First-principles data

PBEsol+DMFT predicts that Pd3Al (space group No. 221) has a Sommerfeld coefficient of 5.996 mJ/(mol K²).

PBEsol+DMFT gives TaNb2MoCo8 (space group No. 156) a Sommerfeld coefficient of 66.58 mJ/(mol K²).

PBEsol+DMFT predicts that Ti2CN (space group No. 58) has a Sommerfeld coefficient of 4.112 mJ/(mol K²).

PBEsol+DMFT gives RuPt (space group Pmma) a Sommerfeld coefficient of 8.702 mJ/(mol K²).

PBEsol+DMFT predicts that K2MgCoH6 (space group No. 164) has a Sommerfeld coefficient of 9.09 mJ/(mol K²).

PBEsol+DMFT predicts that Y2RhGe (space group No. 38) (with the lattice vectors of Y2AuGe) has a Sommerfeld coefficient of 7.196 mJ/(mol K²).

PBEsol+DMFT gives VCoFe (space group No. 129) a Sommerfeld coefficient of 60.03 mJ/(mol K²).

PBEsol+DMFT predicts that Pd4Ni (space group Immm) (on the lattice of Rh4Ni) has a Sommerfeld coefficient of 40.825 mJ/(mol K²).